{"compound": "TiAlAs2", "space_group": "P63/mmc", "method": "r2SCAN+rVV10", "ρ [g/cm3]": 5.21, "decomposition energy (negative if stable) [meV atom⁻¹]": 363, "E_coh [eV atom⁻¹]": 4.18, "N(EF) [per eV per atom]": 0.67}
{"compound": "Ti9C2O4", "space_group": "P-3c1, No. 165", "method": "r²SCAN", "principal EFG component Vzz at the C site [×10²¹ V/m²]": 0.13, "asymmetry parameter η of the C EFG tensor": 0.00}
{"compound": "quartz (SiO2)", "space_group": "P3221, No. 154", "system": "(F_O–V_Si) defect complex", "method": "HSE", "defect magnetic moment μ in the q = +1 state [μ_B]": 0, "defect magnetic moment μ in the q = 0 state [μ_B]": 1, "defect magnetic moment μ in the q = -1 state [μ_B]": 0, "defect magnetic moment μ in the q = -2 state [μ_B]": 1}
{"compound": "YSc2Al", "space_group": "P4/mmm, No. 123", "method": "r²SCAN", "ε2 at 3 eV excluding the intraband (Drude) term": 8.8, "ε2 at 5 eV excluding the intraband (Drude) term": 6.2}